{"compound": "Fe3Zn2", "space_group": "P-1, #2", "method": "r2SCAN meta-GGA", "formation energy per atom [eV atom⁻¹]": 0.03}
{"compound": "DyMgAg", "space_group": "P-62m, #189", "method": "r2SCAN meta-GGA", "ρλ figure of merit along the worst transport axis [×10⁻¹⁶ Ω m²]": 25.4}
{"compound": "LaTiCu2Ni2", "space_group": "P-3m1, #164", "method": "r2SCAN meta-GGA", "formation energy per atom [eV atom⁻¹]": -0.19}
{"compound": "Sn(PF6)F", "space_group": "P1", "method": "r2SCAN+rVV10", "distance between the nearest phosphorus and fluorine atoms [Å]": 1.59, "distance between the nearest tin and fluorine atoms [Å]": 2.14}
{"compound": "Ba2MgCu3Sb4", "space_group": "P-4m2, #115", "method": "GGA-PBEsol", "cell volume per atom [A^3/atom]": 24.1}
{"compound": "Tl2RaGeTe4", "space_group": "P2_1/c, #14", "method": "HSE06 hybrid DFT", "calculated min. direct gap [eV]": 1.71}
{"compound": "Hg3Zn2Te5", "space_group": "I-4m2, #119", "method": "r2SCAN+D3(BJ)", "calculated lowest direct bandgap [eV]": 0.305}
{"compound": "Y6PtTe5", "space_group": "C2/m, #12", "method": "r2SCAN+rVV10", "formation energy per atom [eV atom⁻¹]": -1.58}
{"compound": "KMnVTe3", "space_group": "P2_1/m, #11", "method": "r2SCAN+rVV10 shifted to the HSE06 gap", "calculated absorption onset energy minus bandgap [eV]": 0.27, "photon energy at which the direct absorption coefficient reaches 10 μm⁻¹ [eV]": 1.07, "optical absorption coefficient for vertical transitions at a wavelength of 589 nm [per μm]": 18, "ideal solar cell efficiency for a 0.5 μm thick absorber with direct absorption only [%]": 4.3}
{"compound": "LaBi (100) [Fm-3m] deposited on AlF3 (10-14) [R-3c]", "method": "r2SCAN+rVV10", "shortest nearest-neighbor distance across the interface [Å]": 2.39, "interface dipole [eV]": -1.80}
{"compound": "Al5P3BiSb", "space_group": "R3m, #160", "system": "+1.8% shear strain between [1-100] and [0001]", "method": "GGA-PBEsol", "softest optical mode frequency at q = 0 (negative if unstable) [cm-1]": 30.10}
{"compound": "junction between Al0.125Ga0.875As0.5P0.5 and GaP, pseudomorphic on GaP(110)", "method": "HSE06 + spin-orbit coupling", "conduction band lineup (GaP measured from Al0.125Ga0.875As0.5P0.5) [eV]": 0.187, "valence band lineup (Al0.125Ga0.875As0.5P0.5 measured from GaP) [eV]": 0.349, "calculated band gap Eg of Al0.125Ga0.875As0.5P0.5 [eV]": 1.683, "calculated band gap Eg of GaP [eV]": 2.218}